First-principles data

## orthorhombic Cd2BeTe3 [#36], temperature: 300, mass of: Cd, mass: 200.6
Boltzmann equation in r2SCAN, with Cd's mass set to 200.6 results
orientation-averaged phonon thermal conductivity at 300 K from the Boltzmann transport equation using r²SCAN and a modified mass for one element: 3.35 W/mK
lattice thermal conductivity along the most conductive direction at 300 K (BTE, r2SCAN, atomic mass of one element changed): 3.52 W/mK
r2SCAN BTE phonon thermal conductivity κph in the direction of poorest heat conduction at 300 K, with one element assigned a different mass: 3.21 W/mK
lattice thermal conductivity anisotropy κ_max/κ_min at 300 K with one element's mass changed (BTE, r2SCAN): 1.10
orientationally averaged lattice thermal conductivity κl at 300 K with monoisotopic elements and mass substitution on one species (Peierls–Boltzmann equation, r2SCAN): 3.40 W/mK
mean relative phonon linewidth at 300 K (BTE, r2SCAN, one element's mass changed): 1.22 %